[r2SCAN] tetragonal HfFeCoSi2 (hafnium iron cobalt silicide) in I-4m2, tetragonal: cell volume V (10 atoms) = 132.1 Å³, volume per atom = 13.21 Å³
[r2SCAN+rVV10] YAlSi in P-6m2: volume of the conventional unit cell (3 atoms) = 59.79 Å³, volume per atom = 19.93 Å³
[LAK] B2 RhAl in Pm-3m: unit-cell volume = 27.19 Å³, number of formula units Z = 1
[HSE06] orthorhombic intermetallic Gd2Co5IrPt4 in Immm, orthorhombic (remark: doubtful: the cell isn't fully relaxed): volume of the unit cell = 408.3 Å³, number of formula units Z = 2
[PBEsol] ScAuPtZn in F-43m: unit cell volume = 260.2 Å³, number of atoms in the cell = 16
[PET-MAD-S 1.6+D3(BJ) (machine-learned potential)] tetragonal Ba3Sn2TiO9 (barium tin titanium oxide) in P4/mmm, tetragonal: volume of the unit cell (15 atoms) = 203.2 Å³
[r2SCAN] trigonal CdZnSeTe in P3m1, trigonal: unit-cell volume = 114.9 Å³, number of atoms in the cell = 4
[r2SCAN+rVV10] cubic Pm2Sn2O7 (promethium tin oxide) in Fd-3m, cubic: unit-cell volume = 1171 Å³, number of atoms in the cell = 88
[HSE06+D3(BJ)] vacancy-ordered double perovskite Rb2PdBr6: unit cell volume (36 atoms) = 1070 Å³, volume per atom = 29.72 Å³
[OFR2] tetragonal intermetallic Ir2NiGa in P4/mmm, tetragonal: unit cell volume (4 atoms) = 51.75 Å³, volume per atom = 12.94 Å³
[r2SCAN] TiRuPtAl in I-4m2: cell volume V (Z = 2) = 114.8 Å³, volume per atom = 14.36 Å³
[HSE06] monoclinic Ga2AlAsTe3 in Cm, monoclinic: cell volume V (Z = 2) = 404.5 Å³
[r2SCAN+U] monoclinic Cr3F7 (chromium fluoride) in P21/m, monoclinic: unit cell volume (Z = 2) = 259.6 Å³, volume per atom = 12.98 Å³
[PBEsol] monoclinic ordered Ba0.5Sr0.5Pb2 in P2/m, monoclinic: cell volume V (6 atoms) = 211.1 Å³
[r2SCAN+rVV10] trigonal MgBeZnAs2 (magnesium beryllium zinc arsenide) in P3m1, trigonal: unit cell volume = 89.20 Å³, number of atoms in the cell = 5
[PBE] orthorhombic ScAsTe in Cmcm, orthorhombic: conventional cell volume (Z = 4) = 318.0 Å³
[PBEsol] orthorhombic La2S2Se in Immm, orthorhombic: unit cell volume = 321.8 Å³, number of atoms in the cell = 10
[optPBE-vdW] tetragonal Ga2Te3 (gallium telluride) in I41md, tetragonal: unit-cell volume (Z = 4) = 731.7 Å³
[LDA] trigonal intermetallic Ir2Ni in P-3m1, trigonal: cell volume V (3 atoms) = 38.58 Å³, volume per atom = 12.86 Å³
[Tersoff (force field)] rhombohedral ordered Ge0.7Si0.3 in R3m, rhombohedral: cell volume V (hexagonal axes) = 654.1 Å³, number of atoms in the cell = 30, volume per atom = 21.80 Å³
[PET-OMat-S (machine-learned potential)] rhombohedral MgCdGe2O4 in R3m, rhombohedral: volume of the unit cell (hexagonal axes) = 351.1 Å³, number of formula units Z = 3
[r2SCAN] Au2HgSiSSe3 in Cm: volume of the unit cell (16 atoms) = 406.2 Å³
[PBEsol] orthorhombic intermetallic Pd2Cu7AlSn2 in Imm2, orthorhombic: unit cell volume (24 atoms) = 328.3 Å³
[r2SCAN+rVV10] monoclinic La2GeTe4 in P21/m, monoclinic: volume of the conventional unit cell = 506.4 Å³, number of atoms in the cell = 14